First-principles data

β-Y2Si2O7 (C2/m); PBE; cell volume 293.3 Å³; number of atoms in the cell 22
trigonal AuIn2SnBi (P3m1, trigonal); OFR2; volume of the conventional unit cell 133.3 Å³; number of atoms in the cell 5; volume per atom 26.66 Å³
rhombohedral VW (R-3m, rhombohedral); PBEsol; unit cell volume (hexagonal axes) 88.38 Å³; number of formula units Z 3
triclinic AgZnVSO3 (P1, triclinic); r2SCAN; cell volume V 118.1 Å³; number of formula units Z 1
tetragonal W3ReO12 (I4mm, tetragonal); WC; cell volume V (Z = 2) 437.6 Å³; volume per atom 13.67 Å³
Sn3SiGe2C2 (Cmm2); PET-OMat-S (machine-learned potential); cell volume (16 atoms) 328.0 Å³
monoclinic Mg2Pd5Ag5 (C2/m, monoclinic); SevenNet-l3i5 (machine-learned potential); unit cell volume 402.8 Å³; number of atoms in the cell 24
rutile-type SiO2; PBE; volume of the unit cell 48.83 Å³; number of formula units Z 2
monoclinic Ta3NbAs2P2 (Cm, monoclinic); PBEsol; volume of the conventional unit cell 260.5 Å³; number of atoms in the cell 16
orthorhombic ZnSb (Pbca, orthorhombic); r2SCAN; volume of the unit cell 391.2 Å³; number of formula units Z 8; volume per atom 24.45 Å³
tetragonal Mn2B (I4/mcm, tetragonal); PBEsol; volume of the unit cell 102.8 Å³; number of atoms in the cell 12; volume per atom 8.570 Å³
3R-TaS2; PBE+D3(BJ); cell volume (hexagonal axes) 168.3 Å³; number of formula units Z 3
YAB (YAl3(BO3)4) (R32, rhombohedral); BEEF-vdW; volume of the unit cell (hexagonal axes, 60 atoms) 556.8 Å³; volume per atom 9.280 Å³
rhombohedral InGa4As3Sb2 (R3m, rhombohedral); r2SCAN; unit-cell volume (hexagonal axes) 790.2 Å³; number of formula units Z 3
trigonal InGa5AsSb5 (P3m1, trigonal); PBEsol; unit cell volume (Z = 1) 342.1 Å³; volume per atom 28.51 Å³
tetragonal InGaSe2 (P4/ncc, tetragonal); rev-vdW-DF2; cell volume 414.5 Å³; number of atoms in the cell 16